## LaMgCo (P-1)
r2SCAN meta-GGA results
magnetic moment per formula unit: 1.05 μB

## Ti2VS4Se2 (P3m1)
PBE+D3(BJ) results
remark: another spin order may be lower
magnetic moment per formula unit: 0.97 μB

## Sn2Te3 (R-3m)
optB86b-vdW results
magnetic moment per formula unit: 0.00 μB

## EuZn2As2 (P-3m1)
PBE+D3(BJ)+U results
magnetic moment per formula unit: 7.00 μB

## YCrI6 (C2)
r²SCAN+U+rVV10 results
magnetic moment per formula unit: 3.00 μB

## Hf3FeRh2 (P4/mmm)
MS-B86bl results
remark: doubtful
magnetic moment per formula unit: 1.15 μB

## TiAlGa2O6 (R3)
WC results
remark: another spin order may be lower
magnetic moment per formula unit: 0.98 μB

## cerium tritelluride (Cmcm)
revPBE+D3 results
remark: in its own antiferromagnetic order
magnetic moment per formula unit: 0.00 μB

## CaMgAl (Cmcm)
r2SCAN meta-GGA results
magnetic moment per formula unit: 0.00 μB

## CdBiAs (R3m)
r²SCAN+rVV10 results
magnetic moment per formula unit: 0.00 μB

## HfVF6 (I4/mmm)
DFT (PBEsol) results
magnetic moment per formula unit: 0.00 μB

## Fr2SrCdAt6 (P-3m1)
r²SCAN+rVV10 results
magnetic moment per formula unit: 0.00 μB

## Cs2Mn5O9 (P-3m1)
r²SCAN+U results
magnetic moment per formula unit: 0.00 μB

## Co8Fe4SnSi3 (Pm-3m)
optB88-vdW+SOC results
remark: another spin order may be lower
magnetic moment per formula unit: 20.52 μB

## ZnCr2Se4 (Fd-3m)
DFT (PBE) results
magnetic moment per formula unit: 6.00 μB

## Zn3Ti2O7 (Cmc21)
r2SCAN meta-GGA results
magnetic moment per formula unit: 0.00 μB